Simulation summary

## tetragonal MgAg4Ga2 [#139]
r²SCAN results
ΔE_hull: 94 meV atom⁻¹
cohesive energy per atom: 2.68 eV per atom
density of states at the Fermi level: 0.24 per eV per atom
bare Sommerfeld coefficient: 3.99 mJ/(mol K²)
volumetric mass density: 7.93 g cm⁻³

## tetragonal NbNi2Ru [#123]
r²SCAN results
ΔE_hull: 0.0 meV atom⁻¹
cohesive energy per atom: 5.77 eV per atom
density of states at the Fermi level: 0.65 per eV per atom
bare Sommerfeld coefficient: 6.08 mJ/(mol K²)
volumetric mass density: 10.02 g cm⁻³

## orthorhombic ZrNb2Ga [#63]
r²SCAN results
ΔE_hull: 26 meV atom⁻¹
cohesive energy per atom: 5.71 eV per atom
density of states at the Fermi level: 0.86 per eV per atom
bare Sommerfeld coefficient: 8.12 mJ/(mol K²)
volumetric mass density: 7.70 g cm⁻³

## cubic Mg3TlN [#221]
r²SCAN results
lowest optical phonon frequency at Γ (imaginary shown as negative): 133.7 cm-1
average linear thermal expansion coefficient at room temperature: 14.88 10⁻⁶/K
mode-averaged Grüneisen parameter at room temperature: 1.562
constant-pressure heat capacity at room temperature: 113.45 J/(mol K)
entropy (298.15 K): 139.70 J/(mol K)